crystal	symmetry	method	remark	total magnetization per formula unit [μ_B]
hexagonal Ga$_{3}$Pt$_{2}$Ti$_{3}$	P$\bar{6}$2m	r²SCAN	-	0.34
tetragonal Cl$_{2}$LiNa	P4/mmm	r²SCAN+rVV10	-	0.00
triclinic C$_{3}$Cu$_{2}$Se$_{3}$	P$\bar{1}$	r²SCAN	-	0.00
rhombohedral CeCuSeTe	R$\bar{3}$m	PBEsol+SOC	another spin order may be lower	0.82
Ti3TaFe2Ru6Ge4	R-3m	r²SCAN	-	0.00
NaGeNS	Pmn21	r²SCAN+rVV10	-	0.00
tetragonal LiN$_{2}$Nb	I4$_{1}$/amd	r²SCAN	-	0.00
tetragonal Er$_{2}$HPtRh	P4/mmm	r²SCAN	4f moments left out	0.00